DFT results

compound; space group; theory; elastic constant (C11) [GPa]; elastic constant (C12) [GPa]; elastic constant (C13) [GPa]; elastic constant (C22) [GPa]; elastic constant (C23) [GPa]; elastic constant (C33) [GPa]
KDy(C2O4)(SO4)·H2O; P21/c; r2SCAN+rVV10; 102; 47.2; 41.5; 82.8; 44.3; 68.9